DFT results

| formula | symmetry | method | remark | excess enthalpy over a mechanical mixture of R3 Na$_2$PbCdCl$_6$ and R3 Ag$_2$PbCdCl$_6$ [meV per atom] |
|---|---|---|---|---|
| NaAgPbCdCl$_6$ | R3 | HSE06 | doubtful: it includes the strain energy of another functional's geometry | -0.129 |